We ran HSE on rhombohedral MgMnCl₄ (R3̄m, No. 166) and found that its calculated band gap is 4.58 eV.
When monoclinic KGeWO₅ (C2/c, No. 15) is calculated with r2SCAN+U, the convex hull distance ΔE_hull is 52 meV atom⁻¹ and the mass density is 5.73 g cm⁻³.
When tetragonal Pt₆Cu₂In (P4₂/mnm, No. 136) is calculated with r²SCAN, the cell volume per atom is 15.0 Å3/atom.
We ran the study of doping limits (r2SCAN, against HSE06's band edges) on cubic RhSbSe (P2₁3, No. 198) and found that its n-type doping limit below the conduction band minimum is -0.74 eV and its EF − EV at the p-type doping limit is -0.21 eV.
When tetragonal Ti₈Fe₆CoIr (I4/mmm, No. 139) is calculated with r2SCAN+rVV10 (remark: doubtful), the electronic density of states near the Fermi level (within about 0.4 eV) is 0.491 states/eV per atom, the spin polarization near the Fermi level is 36.52 % and the highest spin magnetic moment among all atomic sites is 1.408 Bohr magnetons.
We ran r²SCAN on Ti3VRh12 (P4/mmm) and found that its electronic density of states at the Fermi level N(EF) is 0.68 per eV per atom.
When monoclinic Sr₂PdAu (P2₁/m, No. 11) is calculated with r²SCAN, the single-crystal elastic constant C11 is 67.2 GPa, the single-crystal elastic constant C12 is 35.1 GPa, the single-crystal elastic constant C13 is 26.2 GPa, the single-crystal elastic constant C22 is 68.1 GPa, the single-crystal elastic constant C23 is 33.8 GPa and the single-crystal elastic constant C33 is 62.9 GPa.
We ran r²SCAN on triclinic Ca₃GeSi₂O₉ (P1̄, No. 2) and found that its valence-band separation Ev1 − Ev2 is 0.00 eV.
When triclinic BaAg₂SiSTe₃ (P1, No. 1) is calculated with r2SCAN50, the calculated width of the largest electronic gap close to EF is 3.357 eV and the calculated electronic gap between occupied and empty levels is 3.357 eV.
We ran r²SCAN on hexagonal Hg₄OF₆ (P6₃mc, No. 186) (remark: signs depend on the cell's orientation) and found that its piezoelectric stress constant (e15) is 0.31 C/m2, its piezoelectric stress constant (e31) is 0.35 C/m2 and its piezoelectric stress constant (e33) is 0.00 C/m2.
When rhombohedral B₂Al₃P₂As₃ (R3m, No. 160) is calculated with HSE, the calculated band gap is 1.29 eV.
When rhombohedral AlBP₂ (R3m, No. 160) (uniaxial strain ∥ [0001]: -1%) is calculated with r²SCAN (remark: without LO-TO splitting), the ω_max(Γ) is 724 1/cm.